{"compound": "FeGaTeO6", "space_group": "P-31c", "system": "(10-12) slab", "method": "r2SCAN", "γ_surf [J m-2]": 1.01}
{"compound": "MgHg2Se3", "space_group": "Imm2", "system": "(132) slab, MgHg2Se3 termination above MgHg2Se3", "method": "r2SCAN+rVV10", "surface energy averaged over both terminations [J m-2]": 0.40, "mean tensile surface stress averaged over in-plane directions [N/m]": 0.3}
{"compound": "NaTiSe2", "space_group": "I-4m2", "method": "SCAN+rVV10", "net magnetic moment μ [μ_B/atom]": 0.25}
{"compound": "body-centered cubic Ba", "method": "r2SCAN", "mean Bader charge on barium atoms [e]": 0.00}
{"compound": "V2OF5", "space_group": "P1", "method": "r2SCAN+U", "single-crystal elastic constant C45 [GPa]": 6.1, "single-crystal elastic constant C46 [GPa]": -1.3, "single-crystal elastic constant C56 [GPa]": 0.7}
{"compound": "BaAuGa", "space_group": "P-6m2", "method": "r2SCAN", "hyperbolic bandwidth [eV]": 0.00, "mean imaginary part of the interband dielectric function from 800 to 2500 nm": 31}
{"compound": "amorphous Co42Fe38B20", "method": "r2SCAN", "remark": "a learned potential made the glass", "volumetric mass density [g/cm^3]": 7.84}
{"compound": "Na3Pr2TbTe6", "space_group": "C2/m", "method": "r2SCAN+rVV10", "remark": "4f levels left out", "E_above_hull [meV/atom]": 2, "crystal density [g/cm^3]": 5.41, "SOC-corrected formation energy [eV per atom]": -1.560}
{"compound": "KBaGdMo3O12", "space_group": "C2", "system": "Mössbauer hyperfine parameters of 155Gd", "method": "r2SCAN", "average isomer shift relative to the SmPd3 source [mm/s]": 0.59}
{"compound": "CdSnTeO6", "space_group": "P321", "method": "r2SCAN", "EFG tensor eigenvalue Vzz for Cd [×10²¹ V/m²]": -2.40, "electric field gradient asymmetry η at the cadmium nucleus": 0.24, "EFG tensor eigenvalue Vzz for Sn [×10²¹ V/m²]": -2.50, "electric field gradient asymmetry η at the tin nucleus": 0.39}
{"compound": "amorphous 71.8TiO2-28.2Al2O3 (mol%)", "method": "r2SCAN+rVV10", "remark": "a learned potential made the glass", "volumetric mass density [g/cm^3]": 3.62}
{"compound": "LaCr2C2", "space_group": "I4/mmm", "method": "r2SCAN", "absorption cross section per unit volume of a small sphere in water from 400 to 700 nm [μm²/μm³]": 19, "absorption cross section per unit volume of a small sphere in water from 700 to 1350 nm [μm²/μm³]": 5.0}